Computed values

Calculations on chalcopyrite zinc germanium dinitride with hybrid DFT (HSE06) yield a calculated minimum direct band gap of 3.00 eV. As measured, ZnGeN2 (Pna21) has a band gap of 3.2 eV.

Calculations on SrZrWO6 (strontium zirconium tungsten oxide) in P-31c, no. 163 with hybrid DFT (HSE06) yield a calculated minimum direct band gap of 5.14 eV, a calculated energy gap including spin-orbit interaction of 5.00 eV and a calculated minimum direct band gap with spin-orbit coupling of 5.05 eV.

Calculations on Sr3V(BO3)3 in R-3, no. 148 with r²SCAN+U yield a calculated minimum direct band gap of 1.54 eV.

With hybrid DFT (HSE06), we obtain for KTl2VF6 (potassium thallium vanadium fluoride) in P2_1/c, no. 14 a calculated minimum direct band gap of 3.58 eV and a calculated energy gap including spin-orbit interaction of 3.53 eV.

With hybrid DFT (HSE06), we obtain for titanium tellurite in Ia-3, no. 206 a calculated minimum direct band gap of 4.19 eV, a calculated energy gap including spin-orbit interaction of 4.12 eV, a density of 5.39 g/cm³ and an E_hull (compound itself excluded from the hull) of -6 meV/atom. As measured, it has a density of 5.632 g/cm³ (winstanleyite, calculated from cell, X-ray).

With hybrid DFT (HSE06), we obtain for Yb2GeSe4 in P21/m a calculated minimum direct band gap of 1.15 eV.

Calculations on RbAsClF3 in P-1 with DFT (r2SCAN) yield a calculated minimum direct band gap of 5.07 eV.

With hybrid DFT (HSE06), we obtain for BaVO3 (barium vanadium oxide) in C222_1, no. 20 a calculated minimum direct band gap of 2.31 eV.